* TiHfMoC3 (Imm2): HSE12s density of states N(E) averaged over approximately E_F ± 0.2 eV 0.265 states/eV per atom
* cubic CoAl₂O₄(100)/tetragonal Ba₂SnO₄(001): r2SCAN+rVV10 with HSE06 band edges VBO (CoAl₂O₄ − Ba₂SnO₄) -1.03 eV, CBO (CoAl₂O₄ − Ba₂SnO₄) -0.37 eV
* SrBiO2Br (Cmcm), Pb on Bi's site, in the growth that favours it most: r2SCAN with HSE06 band edges defect formation energy at the valence band maximum (q = +1) 0.07 eV, defect formation energy at the valence band maximum (q = 0) 0.40 eV, defect formation energy at the valence band maximum (q = -1) 1.82 eV
* Zr₂Ti₂Ru (R3̄m): SCAN+rVV10 density of states N(E) averaged over approximately E_F ± 0.2 eV 0.701 states/eV per atom
* LaCoSi₃ (Fmm2): MACE-MPA-0 (machine-learned potential) volume 17.0 Å^3/atom
* Tl₂SnF₂Cl₄ (C2/m), -2% biaxial strain in the (001) plane: r2SCAN+rVV10 longest center-to-vertex distance in the Tl coordination polyhedron 2.928 Å, perpendicular strain ε_⊥ along the (001) normal 2.195 %
* LiH₃O₂ (C2/m), +1.5% biaxial strain in the (001) plane: HSE06+D3 effective mass of electrons 0.56 mₑ
* Na₂LiCuBr₅ (Cmc2₁): r2SCAN+U+rVV10 3d-projected electron count per Cu site in the occupied bands 9.5, occupied Cu 3d band center relative to the valence band maximum -3.35 eV, 4p-projected electron count per Br site in the occupied bands 5.6, occupied Br 4p band center relative to the valence band maximum -1.78 eV
* SrLaPd5Ge2 (P4/mmm): DFT-r2SCAN formation energy from the elements -0.72 eV atom⁻¹
* ThSi2-type YSi2 (I41/amd), (112) surface: r2SCAN+rVV10 electron work function 4.10 eV; vs measured: YSi2 (phase not stated): work function = 3.26 eV
* Pd₂Al, (001) thin film, about 15 Å thick, with Ag for the outermost Pd: DFT-HSE06 (remark: doubtful) electron work function 4.28 eV
* Ba₂CaRuSe₆ (I4/m): MACE-MPA-0 (machine-learned potential) bulk modulus B 48 GPa
* Ti₂Ni₉Ge (P4/mmm): DFT-r2SCAN bulk modulus B 214 GPa
* Sr₄RhTaO₈ (Cmmm): DFT-r2SCAN volume 14.1 Å^3/atom
* V₂SiO₄ (Fd3̄m), (110) slab, a half layer of V termination above O: r2SCAN+U surface formation energy 2.20 J/m2
* Ba₂NiRhGa₆ (R3̄m): DFT-r2SCAN bulk modulus B 74 GPa
* V₄ZnGaC₂ (P6̄m2): DFT-r2SCAN 450 nm reflectance 52 %, 550 nm reflectance 54 %, 633 nm reflectance 50 %, 650 nm reflectance 51 %
* β′-CuZn, dilute limit of S doping: DFT-r2SCAN (remark: it replaces Zn; with a chemical potential of -0.18 eV for the replaced atom) solution energy relative to the elemental solute 1.08 eV
* CuF₂ (Cmmm): DFT-r2SCAN effective mass of electrons 2.00 mₑ
* CdInSbTe (R3m): DFT (LDA) (remark: doubtful: the gap is so narrow that the bands may be crossed or inverted) calculated direct gap E_g,dir 0.102 eV
* CsNb₄Br₁₁ (Pmma): r2SCAN+rVV10 effective mass of electrons 2.60 mₑ
* hexagonal SmH₃ (P3̄c1), p-type carriers: r2SCAN with spin–orbit coupling (remark: The undoped crystal's own electrons and holes change the coefficient by 10 μV/K or more up to 10¹⁸ per cm³ at 300 K, up to 10¹⁹ at 600 K and up to 10¹⁹ at 900 K, and the second set's often at heavier doping and lower temperature too. Those values hang on the gap, and on giving electrons and holes the same relaxation time. r2SCAN usually makes a gap too narrow. In the DFT code and without spin-orbit coupling, HSE06 gives these bands a gap of 0.43 eV) Seebeck coefficient at 300 K and a carrier concentration of 1e+18 cm⁻³ 277 uV/K, Seebeck coefficient at 300 K and a carrier concentration of 1e+19 cm⁻³ 171 uV/K, Seebeck coefficient at 300 K and a carrier concentration of 1e+20 cm⁻³ 48 uV/K
* CsK₂PdO₂ (Pnnm): r2SCAN+rVV10 average palladium spin moment with its induced spin polarisation included 1 μB
* BiCuSCl₂ (Cmcm): DFT-r2SCAN bulk modulus B 46 GPa
* ScBe₃As₃ (R3̄): DFT-r2SCAN r²SCAN energy gap without spin-orbit interaction 0.20 eV
* L12 CrNi₃, -1% uniaxial strain along [001]: MS-PBEl volume 10.9 Å^3/atom
* Ni7Sn (Fm-3m): DFT-r2SCAN lightness in the CIE L*a*b* color space 83, CIE a* -1, CIELAB b* (+ yellow, − blue) 2, chroma (C*_ab) 2
* Pd2Ge (Pnma): DFT-r2SCAN shear modulus 36.2 GPa, Young's modulus 101 GPa, Poisson's ratio ν 0.40, density ρ 10.4 g/cc, bulk modulus 162 GPa, Ranganathan–Ostoja-Starzewski anisotropy index 3.0; vs measured: Pd2Ge (Fe2P type, P-62m): density = 10.69 g/cm³ (X-ray density)
* Cu₇Ag (P6̄m2): SevenNet-l3i5 (machine-learned potential) formation energy from the elements 0.05 eV atom⁻¹
* SrInAlTe₄ (P4/nbm): DFT-PBEsol lowest zone-center optical phonon frequency (negative if imaginary) 39.28 cm^-1
* Rb₂Ag₂USe₄ (C2/m): r2SCAN+rVV10 m_h* along b 0.70 mₑ, effective mass of holes at an angle of 25° to [101] 47 mₑ
* Ca2AlVO6 (Fm-3m): PET-MAD-S 1.6 (machine-learned potential) lowest zone-center optical phonon frequency (negative if imaginary) -166.6 cm^-1